{"formula": "Sr6IrCu", "sg": "C2/m", "xc": "r²SCAN+rVV10", "calculated SOC-corrected band gap [eV]": 0.00}
{"formula": "triclinic C19H15FO2", "sg": "P-1, No. 2", "xc": "r²SCAN+rVV10", "⟨q_Bader⟩(C) [e]": 0.09, "⟨q_Bader⟩(H) [e]": 0.09, "⟨q_Bader⟩(O) [e]": -1.24, "⟨q_Bader⟩(F) [e]": -0.69}
{"formula": "rhombohedral V3Cr", "sg": "R-3m, No. 166", "xc": "DFT-r2SCAN", "calculated electronic band gap [eV]": 0.00}
{"formula": "cubic niobium-tin", "xc": "DFT-r2SCAN", "remark": "the magnetic order is undecided", "net magnetic moment μ [μ_B/atom]": 0.13}
{"formula": "monoclinic Bi3Te2Se2", "sg": "C2/m, No. 12", "xc": "r²SCAN+rVV10", "perceptual lightness L*": 80, "CIE a*": -3, "CIE b*": -5, "C* value in CIELAB color space": 6}
{"formula": "Ba2AgGa", "sg": "R3m", "xc": "DFT-r2SCAN", "calculated electronic band gap [eV]": 0.00}
{"formula": "Ag2ZrTe3", "sg": "C2/m", "case": "(100) surface, ending in Ag over Te, from the bulk band edges", "xc": "r²SCAN+rVV10", "valence band maximum below the vacuum level [eV]": 4.70}
{"formula": "hexagonal Ba3Sb2P", "sg": "P-62m, No. 189", "xc": "MACE-MPA-0 (machine-learned potential)", "elastic constant C44 [GPa]": 19.25, "VRH Poisson's ratio": 0.280}
{"formula": "FeNb2S6", "case": "sheet", "xc": "HSEsol", "remark": "doubtful: this k-mesh is coarse for a metal", "vacuum work function [eV]": 5.83}
{"formula": "hexagonal LaZnSn", "sg": "P63/mmc, No. 194", "xc": "DFT-r2SCAN", "La root mean square displacement (1D RMSD) at 298 K [angstrom]": 0.085, "Zn root mean square displacement (1D RMSD) at 298 K [angstrom]": 0.108, "Sn root mean square displacement (1D RMSD) at 298 K [angstrom]": 0.085}
{"formula": "RbNdSe2(10-14)/hafnium silicate (101) junction", "xc": "r²SCAN+rVV10", "ideal work of separation (W_sep) [J/m2]": 1.03, "closest atomic contact across the interface [angstrom]": 2.34, "interface dipole barrier [eV]": 0.676}
{"formula": "Fe2MoAl", "sg": "Fm-3m", "case": "wavelength: 633, thickness: 10", "xc": "r²SCAN, from the optical spectrum", "Drude plasma energy ħω_p [eV]": 4.26}
{"formula": "orthorhombic Ba3GeS5", "sg": "Pnma, No. 62", "xc": "r²SCAN+rVV10", "electron mass parallel to the b-axis [mₑ]": 0.50, "electron effective mass me* along the c direction [mₑ]": 1.2, "effective electron mass in the a direction [mₑ]": 1.9}
{"formula": "orthorhombic CaBi2O4", "sg": "Imma, No. 74", "case": "p-type carriers", "xc": "HSE06 with spin–orbit coupling", "Seebeck coefficient S at T = 900 K and doping concentration 1e+18 cm⁻³ [μV K⁻¹]": 736, "Seebeck coefficient S at T = 900 K and doping concentration 1e+19 cm⁻³ [μV K⁻¹]": 537, "Seebeck coefficient S at T = 900 K and doping concentration 1e+20 cm⁻³ [μV K⁻¹]": 340, "Seebeck coefficient S at T = 900 K and doping concentration 1e+21 cm⁻³ [μV K⁻¹]": 147}
{"formula": "trigonal MgHgS2", "sg": "P3m1, No. 156", "xc": "DFT-r2SCAN", "effective mass of electrons [mₑ]": 0.15}
{"formula": "rhombohedral BaSnF6 (barium hexafluorostannate)", "sg": "R-3, No. 148", "case": "hole self-trapping", "xc": "DFT-r2SCAN", "energy gain of the trapped state over the delocalized state [eV]": 1.67, "trap level above the valence band edge [eV]": 4.20, "structural distortion energy ΔE_dist [eV]": 2.53}
{"formula": "monoclinic BeGeAsP", "sg": "Cc, No. 9", "case": "conduction electrons", "xc": "r²SCAN with spin–orbit coupling", "remark": "The undoped crystal's own electrons and holes change the coefficient by 10 μV/K or more up to 10¹⁸ per cm³ at 900 K, and the second set's often at heavier doping and lower temperature too. Those values hang on the gap, and on giving electrons and holes the same relaxation time. r2SCAN usually makes a gap too narrow. HSE06 gives these bands a gap of 1.33 eV", "Seebeck coefficient S at room temperature and doping concentration 1e+18 cm⁻³ [μV K⁻¹]": -422, "Seebeck coefficient S at room temperature and doping concentration 1e+19 cm⁻³ [μV K⁻¹]": -232, "Seebeck coefficient S at room temperature and doping concentration 1e+20 cm⁻³ [μV K⁻¹]": -88, "Seebeck coefficient S at room temperature and doping concentration 1e+21 cm⁻³ [μV K⁻¹]": -33}
{"formula": "Ba2RhPd3Sb4", "sg": "P-4m2", "xc": "DFT-r2SCAN", "perceptual lightness L*": 71, "CIE a*": 9, "CIE b*": 12, "C* value in CIELAB color space": 15}
{"formula": "TaW2", "sg": "I4/mmm", "xc": "DFT-r2SCAN", "5d orbital population per Ta atom (occupied states)": 4.0, "occupied Ta 5d band center relative to the Fermi level [eV]": -2.35, "5d orbital population per W atom (occupied states)": 5.0, "occupied W 5d band center relative to the Fermi level [eV]": -2.43}
{"formula": "trigonal Hg5SeS4", "sg": "P3m1, No. 156", "xc": "r²SCAN+rVV10", "density of electronic states at εF [per eV per atom]": 0.009}
{"formula": "tetragonal Ta6VOs", "sg": "I4/mmm, No. 139", "case": "Os-189 Moessbauer spectrometry", "xc": "DFT-r2SCAN", "osmium isomer shift δIS (rel. to Ir-189 source) [mm/s]": -1.27}
{"formula": "triclinic Sr2Sc2(B2O5)(BO3)2", "sg": "P-1, No. 2", "xc": "DFT-r2SCAN", "phonon free energy at 50 K [meV/atom]": 95, "phonon free energy at 100 K [meV/atom]": 93, "phonon free energy at 200 K [meV/atom]": 85, "phonon free energy at 298 K [meV/atom]": 71, "phonon free energy at 600 K [meV/atom]": -4, "phonon free energy at 1000 K [meV/atom]": -154}
{"formula": "triclinic C26H22N4O2", "sg": "P-1, No. 2", "xc": "r²SCAN+rVV10 shifted to the HSE06 gap", "589 nm refractive index along an indicatrix axis inclined at 34° to b": 1.64, "refractive index at 41° from [001] at a wavelength of 589 nm": 1.91, "index of refraction at 38° to the a-axis for a wavelength of 589 nm": 2.10}
{"formula": "trigonal BiSI (bismuth sulfoiodide)", "sg": "P-3m1, No. 164", "case": "compare: structure", "xc": "PBEsol against the same structure relaxed again", "PBEsol energy above the lower-energy polymorph reported for this attempt [meV/atom]": 28}
{"formula": "monoclinic (NH4)2Fe(SO4)2·6H2O", "sg": "P21/c, No. 14", "xc": "r²SCAN+U+rVV10 shifted to the HSE06 gap", "static index of refraction (electronic only)": 1.53, "ε∞": 2.34, "refractive index at a wavelength of 589 nm": 1.54, "long-wavelength birefringence": 0.016, "birefringence at 589 nm": 0.016, "reciprocal dispersive power": 75, "expt.": "refractive index = 1.4915 (monoclinic), size of the birefringence = 0.0119 (monoclinic Tutton's salt, single crystal, at 589 nm)"}
{"formula": "orthorhombic Ti3VC4", "sg": "Cmmm, No. 65", "xc": "DFT-HSE06", "calculated electronic band gap [eV]": 0.00}
{"formula": "Ba3Fe2SnO9", "sg": "P-3m1", "xc": "r²SCAN+U", "5d-projected local density of states at the Fermi level per eV per barium atom": 0.008, "3d-projected local density of states at the Fermi level per eV per iron atom": 0.081, "5s-projected local density of states at the Fermi level per eV per tin atom": 0.003, "5p-projected local density of states at the Fermi level per eV per tin atom": 0.009, "2p-projected local density of states at the Fermi level per eV per oxygen atom": 0.27}
{"formula": "orthorhombic Mo2RuB2 (031) surface", "sg": "Pnnm, No. 58", "xc": "DFT-r2SCAN", "vacuum work function [eV]": 4.78}
{"formula": "tetragonal LiCd2GaO4", "sg": "I-4, No. 82", "xc": "DFT-r2SCAN", "electron DOS mass mde [mₑ]": 0.28, "effective density of states in the conduction band at room temperature [per cm³]": 3.7e+18, "gap to the next-higher conduction band [eV]": 4.27, "hole effective mass [mₑ]": 2.2, "density of states effective mass of holes [mₑ]": 2.7, "300 K effective density of valence-band states NV [per cm³]": 1.1e+20}
{"formula": "cadmium silicon phosphide chalcopyrite", "case": "manganese-for-silicon substitution (MnSi), 1 out of 10", "xc": "PBEsol+SOC", "M_tot per cell [μB]": 3, "largest atomic spin magnetic moment [μB]": 2.976, "magnitude of the largest atomic orbital magnetic moment [μB]": 0.001}
{"formula": "CuCd2(PO4)2", "sg": "P-1", "xc": "r²SCAN and HSE06", "frequency of the strongest IR mode [cm⁻¹]": 968, "IR intensity of the most intense mode [km/mol]": 1931, "sum of IR intensities [km/mol]": 7803, "highest polar longitudinal optical phonon frequency [cm⁻¹]": 1141}
{"formula": "tetragonal MoPt2Au", "sg": "P4/mmm, No. 123", "xc": "DFT-r2SCAN", "mean atomic volume [Å^3/atom]": 15.8}